Computed values

NaBiTe2O8 (space group C2) | PBEsol | D_calc 6.36 g/cm3
BaNb2WSe6 (space group #155) | r2SCAN+rVV10 | D_calc 6.45 g/cm3 | E_coh per atom 5.24 eV/atom
Cs5Mo4O13(OH)3 (space group #1) | r2SCAN | D_calc 3.66 g/cm3 | E_coh per atom 4.80 eV/atom
Y2ScGaN4 (space group #160) | PBEsol | D_calc 5.895 g/cm3 | avg. NN distance r_NN 2.286 Å | lattice parameter a 3.289 Å | unit cell dimension c 31.45 Å | mean distance between the gallium site and the 6 closest atoms 2.224 Å
AgAuTe (space group #63) | r2SCAN+rVV10 | D_calc 9.72 g/cm3 | energy relative to competing phases 98 meV per atom | E_coh per atom 3.14 eV/atom | electronic DOS g(E_F) 0.10 per eV per atom
TiCoGe (space group #189) | r2SCAN | D_calc 7.27 g/cm3 | energy relative to competing phases -16 meV per atom | E_coh per atom 5.00 eV/atom | electronic DOS g(E_F) 0.29 per eV per atom
CsInF3 (space group #225) | r2SCAN+rVV10 | D_calc 5.01 g/cm3 | E_coh per atom 3.98 eV/atom
BaBe2SbAs (space group #123) | PBE | D_calc 5.29 g/cm3 | energy relative to competing phases 63 meV per atom | E_coh per atom 3.45 eV/atom | electronic DOS g(E_F) 0.05 per eV per atom
CsCl-type MgPd (space group Pm-3m) | r2SCAN | D_calc 6.91 g/cm3 | E_coh per atom 3.62 eV/atom | electronic DOS g(E_F) 0.40 per eV per atom
Re2FeCoB2 (space group #26), NSP calculation | r2SCAN | D_calc 14.37 g/cm3 | E_coh per atom 6.31 eV/atom | electronic DOS g(E_F) 0.512 per eV per atom
CsYO2 (space group #194) | r2SCAN+rVV10 | D_calc 5.79 g/cm3 | energy relative to competing phases -61 meV per atom | E_coh per atom 5.68 eV/atom
Sc3CoAl3Si2 (space group #189) | PBE | D_calc 3.68 g/cm3 | energy relative to competing phases -44 meV per atom | E_coh per atom 4.82 eV/atom | electronic DOS g(E_F) 0.33 per eV per atom
SrCaRhH6 (space group #216) | PBEsol | D_calc 3.99 g/cm3 | electronic DOS g(E_F) 0.15 per eV per atom
CsSb (space group #88) | r2SCAN+rVV10 | D_calc 4.69 g/cm3 | energy relative to competing phases 13 meV per atom | E_coh per atom 2.40 eV/atom; vs measured: CsSb (P212121): density = 4.58 g/cm³ (X-ray)
AuP2 (space group #15) | r2SCAN | D_calc 7.69 g/cm3 | energy relative to competing phases 56 meV per atom | E_coh per atom 3.48 eV/atom | electronic DOS g(E_F) 0.39 per eV per atom
LuCuS2 (space group #156) | r2SCAN | D_calc 6.48 g/cm3 | energy relative to competing phases -19 meV per atom | E_coh per atom 5.09 eV/atom
NaFe3O5 (space group P21) | PBE | D_calc 3.42 g/cm3 | E_coh per atom 4.88 eV/atom
CdZnS2 (space group P-4m2) | PBEsol | D_calc 4.606 g/cm3 | avg. NN distance r_NN 2.380 Å | lattice parameter a 3.928 Å | unit cell dimension c 5.654 Å | mean distance between the sulfur site and the 4 closest atoms 2.423 Å
BaFeBO4 (space group #173) | r2SCAN+U | D_calc 4.74 g/cm3
VSbO4 (space group #33) | r2SCAN+rVV10 | D_calc 5.37 g/cm3 | E_coh per atom 5.30 eV/atom; vs measured: VSbO4 (P42/mnm): density = 5980 kg/m³
VI2 (space group Fd-3m) | r2SCAN+U+rVV10 | D_calc 5.19 g/cm3; vs measured: VI2 (P-3m1): density = 5 g/cm³ (273 K)
Sr3AlN (space group Pm-3m) | r2SCAN | D_calc 3.47 g/cm3 | energy relative to competing phases 255 meV per atom | E_coh per atom 3.15 eV/atom | electronic DOS g(E_F) 1.03 per eV per atom
Co2NbSi (space group #225) | r2SCAN | D_calc 7.90 g/cm3 | energy relative to competing phases 153 meV per atom | E_coh per atom 5.50 eV/atom | electronic DOS g(E_F) 0.30 per eV per atom
Sr2CuO4 (space group I4/mmm) | r2SCAN | D_calc 5.53 g/cm3 | energy relative to competing phases 33 meV per atom | E_coh per atom 4.69 eV/atom | electronic DOS g(E_F) 0.20 per eV per atom
Ba2Pa2O7 (space group #166) | r2SCAN | D_calc 5.44 g/cm3 | energy relative to competing phases 682 meV per atom | E_coh per atom 6.32 eV/atom
GdBiI6 (space group #146) | r2SCAN+rVV10 | D_calc 5.45 g/cm3 | energy relative to competing phases 1 meV per atom | E_coh per atom 3.00 eV/atom
Ac2NiMnO6 (space group #148) | r2SCAN+U | D_calc 9.07 g/cm3 | energy relative to competing phases -48 meV per atom
Hf3Mo3BAs2 (space group #189) | r2SCAN | D_calc 11.43 g/cm3 | E_coh per atom 6.01 eV/atom | electronic DOS g(E_F) 0.57 per eV per atom
Ta6Zn7 (space group R-3m) | r2SCAN | D_calc 12.92 g/cm3 | energy relative to competing phases -11 meV per atom | E_coh per atom 4.62 eV/atom | electronic DOS g(E_F) 0.33 per eV per atom
ThMn2Ge2 (space group #139) | r2SCAN | D_calc 8.58 g/cm3 | E_coh per atom 4.63 eV/atom | electronic DOS g(E_F) 0.265 per eV per atom
La5Bi3Br (space group P63/mcm) | PBE | D_calc 8.09 g/cm3 | energy relative to competing phases -51 meV per atom | E_coh per atom 4.44 eV/atom | electronic DOS g(E_F) 0.68 per eV per atom
PtSi (space group P63/mmc) | PBEsol | D_calc 11.82 g/cm3 | avg. NN distance r_NN 2.513 Å | lattice parameter a 3.707 Å | unit cell dimension c 5.269 Å | mean distance between the silicon site and the 6 closest atoms 2.513 Å; vs measured: PtSi (MnP type, Pnma): density = 12.394 g/cm³ (X-ray density)